Compound, Space group, Method, Result
Ag2CoAl3, P3m1, MACE-MPA-0 (machine-learned potential), unit cell volume 92.84 Å³; number of atoms in the cell 6
CuCNS, Cmc2_1, r²SCAN, unit cell volume (16 atoms) 271.1 Å³
alpha-quartz SiO2, P3221, r²SCAN, unit cell volume (9 atoms) 113.7 Å³; volume per atom 12.63 Å³
CoAuCuSn3, P-3m1, GGA-PBEsol, unit cell volume 225.4 Å³; number of atoms in the cell 12; volume per atom 18.78 Å³
VCr, Pm-3m, r2SCAN+rVV10, unit cell volume (Z = 1) 24.10 Å³
Nb2W6Mo3, C2/m, PET-MAD-S 1.6 (machine-learned potential), unit cell volume (22 atoms) 357.0 Å³
Cs2Xe6S, Fm-3m, r²SCAN, unit cell volume (Z = 4) 2267 Å³
Ag2Sb2MnS6, C2/m, r2SCAN+rVV10, unit cell volume (22 atoms) 454.6 Å³
β-Cu3Ti, -, HSE, unit cell volume (8 atoms) 103.2 Å³
Li2In2GeS6, Cc, vdW-DF-cx, unit cell volume (Z = 4) 982.1 Å³
AuInBi, F-43m, r²SCAN, unit cell volume 319.7 Å³; number of atoms in the cell 12
silver tantalate, Pnn2, r²SCAN, unit cell volume 826.2 Å³; number of formula units Z 12